Computed values

Crystal	Space group	Case	Functional	Remark	Result
In₂Al₃P₂Sb₃	R3m	-	HSE	-	volume 28 Å³/atom
YAgSi	P6̄2m	(101̄0) slab, top layer half a plane of Ag, then Si and, on the other side, top layer half a plane of Ag, then YAgSi	r²SCAN	-	average surface energy 1.52 J/m^2; average tensile surface stress (τ11 + τ22)/2 0.7 N/m
single-layer GaTe on a Pd (110) electrode	-	-	r2SCAN+rVV10	-	unrelaxed work of separation W_sep 1.52 J/m^2; interlayer spacing at the contact 2.12 Å; WF of the contact 4.83 eV; vacuum level shift on adding the 2D layer -0.349 eV
DyOF	R-3m	interstitial H, in the growth that favours it most	r2SCAN with HSE06 band edges	-	formation energy E_f of the defect with charge +1 for a Fermi level at the top of the valence band -1.74 eV; formation energy E_f of the defect with charge -1 for a Fermi level at the top of the valence band 5.89 eV
Ca4AsPO	I4mm	C on P's site, in the growth that favours it most	r2SCAN with HSE06 band edges	-	energy of defect formation with the Fermi level at the gap centre 2.34 eV
Ni₅Co₂Sn	I4/mmm	-	v2-sregTM	-	DOS within ~0.2 eV of EF 0.863 states/eV per atom; spin polarization P close to the Fermi level -48.59 %; highest spin moment of any atom 1.783 μ_B
La2Pd2Al	C2/c	-	r²SCAN	-	spectral width of the hyperbolic regime 0.00 eV; average interband ε₂ between 800 and 2500 nm 45
Mg₁₆WAl₁₂	R3m	-	r²SCAN	-	volume 19 Å³/atom
Mn2Fe6H	Fm-3m	-	r²SCAN	-	G 92 GPa; Young's modulus 231 GPa
CuAlGeTe₄	I4̄	electrons as charge carriers	r2SCAN with spin–orbit coupling	The undoped crystal's own electrons and holes change the coefficient by 10 μV/K or more up to 10¹⁸ per cm³ at 300 K, up to 10¹⁹ at 600 K and up to 10²⁰ at 900 K, and the second set's often at heavier doping and lower temperature too. Those values, of which some even have their sign reversed, hang on the gap, and on giving electrons and holes the same relaxation time. r2SCAN usually makes a gap too narrow. HSE06 gives these bands a gap of 0.56 eV	thermopower S with 1e+18 carriers/cm³ at 900 K 13 μV/K; thermopower S with 1e+19 carriers/cm³ at 900 K -49 μV/K; thermopower S with 1e+20 carriers/cm³ at 900 K -168 μV/K; thermopower S with 1e+21 carriers/cm³ at 900 K -94 μV/K
MgYScHfO₆	R3	(0001) biaxial strain, ε∥ = -3.6%, ε⊥ = 0	r²SCAN	without LO-TO splitting	highest-frequency Γ mode without LO–TO splitting 739 cm⁻¹
Zr₂V₂CN₃	Pm	-	r²SCAN	-	E_form -1.3 eV per atom
Tb2O2(CO3)	Cmcm	-	r²SCAN	-	conduction-band effective mass along a 0.83 m_e; electron effective mass along [010] 0.87 m_e; electron effective mass me* along the c direction 2.4 m_e
TiAlB4	P6/mmm	1 + 1 superlattice	PET-MAD-S 1.6 (machine-learned potential)	-	isotropic shear modulus μ (Hill approximation) 111.2 GPa; Young's modulus (Voigt–Reuss–Hill average) 280.9 GPa; elastic tensor component C11 506.4 GPa; elastic tensor component C12 43.43 GPa; elastic tensor component C13 81.98 GPa; elastic tensor component C33 361.3 GPa
ScNb4Mn5	P4/mmm	-	r²SCAN	-	worst-axis ρ0λ 41.9 ×10⁻¹⁶ Ω m²; spin polarization of the current 9 %
Nb2Au	P-1	-	OFR2	-	calculated bandgap energy 0.0 eV
tetragonal TiAl (101) deposited on cubic SiC₂N₄ (111)	-	-	r2SCAN+rVV10	-	shortest nearest-neighbor distance across the interface 2.00 Å
Ni4Co2AuIn3	Pm	-	GGA-PBEsol	-	volume 15 Å³/atom
Ta₆VFe	I4/mmm	-	r²SCAN	-	net magnetization 0.11 T; spin polarization at the Fermi level -19 %
Mg5Ag5Zn2	C2/m	neutral Ag vacancy (13-fold site), 36-atom cell	optB88-vdW	-	DOS within ~0.4 eV of EF 0.300 states/eV per atom
Zn₂Sn₂P₃Sb	C2	bismuth substituting for antimony (Bi_Sb), site fraction 1/4	HSE	-	energy of substitution 0.4 eV
CsIrS2	P63/mmc	neutral Cs vacancy, 32-atom cell	HSE	-	calculated widest band gap in the vicinity of the Fermi level 2.257 eV; calculated HOMO-LUMO gap 0.000 eV
Rb₂GeP₂	Ibam	-	r2SCAN+rVV10	-	distance between the nearest germanium and phosphorus atoms 2.36 Å; distance between the nearest rubidium and phosphorus atoms 3.47 Å
CaV₂O₆ (calcium metavanadate)	C2/c	-	r2SCAN shifted to the HSE06 gap	-	n(589 nm) at 12° from c 1.92; n (λ = 589 nm, E at 31° to a) 1.95; index of refraction for b-polarized light (589 nm) 2.00